{"compound": "WPtCd intermetallic", "space_group": "P4/nmm", "method": "hybrid DFT (HSE06)", "N(E) within ~0.2 eV of E_F [states/eV per atom]": 0.344}
{"compound": "P-43m Cu3NbS4(100) on Pm-3m SrTiO3(100)", "method": "r2SCAN+rVV10", "smallest cross-interface atomic separation [Å]": 1.82}
{"compound": "pyrochlore In2Mn2O7", "system": "300 K", "method": "r2SCAN+U", "median heat-carrier MFP [nm]": 20, "median group speed of heat-conducting phonon modes [km s⁻¹]": 3.5, "median lifetime of heat-carrying phonons [ps]": 4.8}
{"compound": "Ba3As2O8", "space_group": "R-3m", "method": "DFT (r2SCAN)", "m_e* [m_0]": 0.44}
{"compound": "iron phosphide (FeP3)", "space_group": "P-1", "method": "DFT (r2SCAN)", "computed smallest direct gap [eV]": 0.94}
{"compound": "Mg3Be gate on amorphous HfSiO4", "method": "DFT (r2SCAN)", "remark": "a learned potential made the glass", "vacuum WF of the gate electrode with the dielectric removed [eV]": 3.455}
{"compound": "monolayer GaTe on Al(111)", "method": "r2SCAN+rVV10 with HSE06 band edges", "remark": "this method failed a lab check: a barrier's change between two contacts, against spectra", "Φ_Bn [eV]": 0.561, "Φ_Bp [eV]": 1.562}
{"compound": "Ga2SrSiO6", "space_group": "C2/c", "method": "DFT (r2SCAN)", "computed VBM–CBM gap [eV]": 3.64}
{"compound": "magnesium mercury zinc selenide (Mg2HgZn2Se5)", "space_group": "I-4m2", "system": "300 K", "method": "r2SCAN+rVV10", "a-axis lattice thermal conductivity [W/(m·K)]": 3.0, "b-axis lattice thermal conductivity [W/(m·K)]": 3.0, "lattice thermal conductivity along the c axis [W/(m·K)]": 1.0}
{"compound": "yttrium manganese iron germanide (YMnFeGe2)", "space_group": "I-4m2", "method": "DFT (r2SCAN)", "net spin moment [μB per atom]": 0.00}
{"compound": "GaCaAsO", "space_group": "P63mc", "system": "[0001]–[1-100] shear strain: +2.25%", "method": "DFT (PBEsol)", "hole effective mass (harmonic mean over directions) [m_0]": 0.210, "energy difference ΔE with respect to the unstrained lattice [meV atom⁻¹]": 0.901, "shear stress σ_s [GPa]": 0.688}
{"compound": "Rb3CeY2O6", "space_group": "C2/m", "method": "r2SCAN+U", "electric field gradient V_zz at Y [×10²¹ V/m²]": 8.26, "EFG asymmetry (Y)": 0.00}